Within DFT-r2SCAN, Ca2ScInO (space group P4/mmm) is found to have an interband ε2 (3 eV) of 9.0 and an interband ε2 (5 eV) of 5.4.

Within DFT-r2SCAN, Ti3Nb2MoB4 (space group Amm2, no. 38) is found to have an interband ε2 (0.5 eV) of 58, an interband ε2 (0.75 eV) of 37, an interband ε2 (1 eV) of 29, an interband ε2 (1.25 eV) of 23, an interband ε2 (1.5 eV) of 24 and an interband ε2 (2 eV) of 26.

Within r2SCAN+rVV10, Nb2NiSe2S4 (space group C2/m, no. 12) is found to have an interband ε2 (3 eV) of 7.8 and an interband ε2 (5 eV) of 9.6.

Within DFT-r2SCAN, Ag2Sb3S6 (space group C2/m, no. 12) is found to have an interband ε2 (3 eV) of 20 and an interband ε2 (5 eV) of 7.4.

Within DFT-r2SCAN, Y6CuZn5 (space group Immm, no. 71) is found to have an interband ε2 (0.5 eV) of 25, an interband ε2 (0.75 eV) of 15, an interband ε2 (1 eV) of 15, an interband ε2 (1.25 eV) of 16, an interband ε2 (1.5 eV) of 17 and an interband ε2 (2 eV) of 16.

Within DFT-r2SCAN, Sc4Cu2AuAl (space group R-3m, no. 166) is found to have an interband ε2 (3 eV) of 10 and an interband ε2 (5 eV) of 9.0.

Within DFT-r2SCAN, HfCoRu2B (space group P4/mmm) is found to have an interband ε2 (3 eV) of 23 and an interband ε2 (5 eV) of 12.

Within DFT-r2SCAN, Tm6Ni2Sn (space group Immm, no. 71) is found to have an interband ε2 (0.5 eV) of 77, an interband ε2 (0.75 eV) of 47, an interband ε2 (1 eV) of 38, an interband ε2 (1.25 eV) of 28, an interband ε2 (1.5 eV) of 23 and an interband ε2 (2 eV) of 18.

Y4Mg3Pt2 (space group P2/m, no. 10) was studied in DFT-r2SCAN, where its interband ε2 (3 eV) equals 9.2 and its interband ε2 (5 eV) equals 6.1.

Within DFT-r2SCAN, CaLaAgGa (space group F-43m) is found to have an interband ε2 (3 eV) of 5.8 and an interband ε2 (5 eV) of 5.0.

Within DFT-r2SCAN, Mg2Ag7Sn2Sb (space group Cmmm, no. 65) is found to have an interband ε2 (3 eV) of 11 and an interband ε2 (5 eV) of 4.3.

HfMo2Al2 (space group P4/mbm, no. 127) was studied in DFT-r2SCAN, where its interband ε2 (0.5 eV) equals 25, its interband ε2 (0.75 eV) equals 15, its interband ε2 (1 eV) equals 15, its interband ε2 (1.25 eV) equals 15, its interband ε2 (1.5 eV) equals 18 and its interband ε2 (2 eV) equals 17.

TaRu2P (space group Cmcm) was studied in DFT-r2SCAN, where its interband ε2 (0.5 eV) equals 44, its interband ε2 (0.75 eV) equals 45, its interband ε2 (1 eV) equals 43, its interband ε2 (1.25 eV) equals 40, its interband ε2 (1.5 eV) equals 38 and its interband ε2 (2 eV) equals 31.

Within DFT-r2SCAN, Y5Pd2Sb (space group I4/mcm) is found to have an interband ε2 (3 eV) of 8.2 and an interband ε2 (5 eV) of 7.1.

Within DFT-r2SCAN, YCu4Zn (space group F-43m, no. 216) is found to have an interband ε2 (3 eV) of 11 and an interband ε2 (5 eV) of 6.2.

In4GaSn2 (space group R-3m, no. 166) was studied in DFT-r2SCAN, where its interband ε2 (0.5 eV) equals 160, its interband ε2 (0.75 eV) equals 90, its interband ε2 (1 eV) equals 60, its interband ε2 (1.25 eV) equals 42, its interband ε2 (1.5 eV) equals 33 and its interband ε2 (2 eV) equals 19.

Within DFT-r2SCAN, SmCu2Sn2 (space group P4/nmm, no. 129) is found to have an interband ε2 (0.5 eV) of 61, an interband ε2 (0.75 eV) of 30, an interband ε2 (1 eV) of 19, an interband ε2 (1.25 eV) of 18, an interband ε2 (1.5 eV) of 19 and an interband ε2 (2 eV) of 22.

Ba3Ge2Si2 (space group C2/m, no. 12) was studied in DFT-r2SCAN, where its interband ε2 (0.5 eV) equals 40, its interband ε2 (0.75 eV) equals 24, its interband ε2 (1 eV) equals 17, its interband ε2 (1.25 eV) equals 13, its interband ε2 (1.5 eV) equals 9.6 and its interband ε2 (2 eV) equals 10.

Within DFT-r2SCAN, NiRuCuSi (space group F-43m, no. 216) is found to have an interband ε2 (3 eV) of 13 and an interband ε2 (5 eV) of 6.5.

Within DFT-r2SCAN, Mg2PtSi2 (space group P4/mbm, no. 127) is found to have an interband ε2 (0.5 eV) of 45, an interband ε2 (0.75 eV) of 15, an interband ε2 (1 eV) of 7.5, an interband ε2 (1.25 eV) of 5.9, an interband ε2 (1.5 eV) of 8.6 and an interband ε2 (2 eV) of 16.

Within DFT-r2SCAN, Ca5Cd3 (space group P4/mmm) is found to have an interband ε2 (3 eV) of 5.0 and an interband ε2 (5 eV) of 2.7.

ScIn4 (space group I4/m, no. 87) was studied in DFT-r2SCAN, where its interband ε2 (3 eV) equals 15 and its interband ε2 (5 eV) equals 3.3.

Ba2La4Sb3N2 (space group I4/mmm, no. 139) was studied in r2SCAN+rVV10, where its interband ε2 (3 eV) equals 11 and its interband ε2 (5 eV) equals 8.6.

Within DFT-r2SCAN, Sr2PtAuAl4 (space group Amm2) is found to have an interband ε2 (3 eV) of 10 and an interband ε2 (5 eV) of 4.9.

Within DFT-r2SCAN, Ba2Ga3Al4Sn (space group P-4m2) is found to have an interband ε2 (0.5 eV) of 28, an interband ε2 (0.75 eV) of 28, an interband ε2 (1 eV) of 21, an interband ε2 (1.25 eV) of 22, an interband ε2 (1.5 eV) of 26 and an interband ε2 (2 eV) of 29.

Within DFT-r2SCAN, BaLaAu2 (space group P21/m, no. 11) is found to have an interband ε2 (0.5 eV) of 49, an interband ε2 (0.75 eV) of 38, an interband ε2 (1 eV) of 36, an interband ε2 (1.25 eV) of 27, an interband ε2 (1.5 eV) of 18 and an interband ε2 (2 eV) of 10.

Within DFT-r2SCAN, Pd7GeP2 (space group I4/mmm, no. 139) is found to have an interband ε2 (0.5 eV) of 41, an interband ε2 (0.75 eV) of 30, an interband ε2 (1 eV) of 55, an interband ε2 (1.25 eV) of 36, an interband ε2 (1.5 eV) of 28 and an interband ε2 (2 eV) of 19.

BaIn2Sn2 (space group I4/mmm) was studied in DFT-r2SCAN, where its interband ε2 (3 eV) equals 15 and its interband ε2 (5 eV) equals 3.8.

Within DFT-r2SCAN, Sr2CuSn3 (space group Fmmm, no. 69) is found to have an interband ε2 (3 eV) of 12 and an interband ε2 (5 eV) of 5.1.

UCuGa (space group P63/mmc, no. 194) was studied in DFT-r2SCAN, where its interband ε2 (0.5 eV) equals 56, its interband ε2 (0.75 eV) equals 49, its interband ε2 (1 eV) equals 39, its interband ε2 (1.25 eV) equals 38, its interband ε2 (1.5 eV) equals 31 and its interband ε2 (2 eV) equals 25.

AlGe (space group Cm, no. 8) was studied in DFT-r2SCAN, where its interband ε2 (3 eV) equals 20 and its interband ε2 (5 eV) equals 7.6.

Within DFT-r2SCAN, Ag15In4Sb (space group P4/mmm, no. 123) is found to have an interband ε2 (3 eV) of 6.7 and an interband ε2 (5 eV) of 3.9.